Computed values

TiSi2 (001) [Cmcm] on hexagonal MoSe2 (0001) / r²SCAN+rVV10 (remark: this method failed a lab check: work of separation) / interface separation energy: 0.546 J m-2
cubic SrSe (100) covered by hexagonal TaSi2 (10-10) / r²SCAN+rVV10 with HSE06 band edges (remark: this method failed a lab check: a barrier's change between two metals on one substrate) / electron barrier height: 0.61 eV / hole barrier height: 2.33 eV
cubic SrO (100) on top of orthorhombic Gd3GaO6 (110) / r²SCAN+rVV10 with HSE06 band edges (remark: 4f levels left out) / hole barrier from the film into the substrate: 1.03 eV / electron barrier from the substrate into the film: 0.483 eV
Co2IrMn (P4/mmm, no. 123) / DFT (r2SCAN) / mean atomic volume: 13 A^3/atom
cubic Ta3Al2C (100) on HfO2 (010) [Pbca] / r²SCAN+rVV10 (remark: this method failed a lab check: work of separation) / interface separation energy: 2.58 J m-2
BaNi3O14P4 (P21/c, no. 14) / r²SCAN+U / net magnetic moment μ: 0.0 μ_B/atom
Al2In2Sr3 (C2/m, no. 12) / DFT (r2SCAN) / electronic density of states at the Fermi level N(E_F): 0.41 per eV per atom
Al2GaIn3P6 (C222, no. 21) / hybrid DFT (HSE06) / mean atomic volume: 23 A^3/atom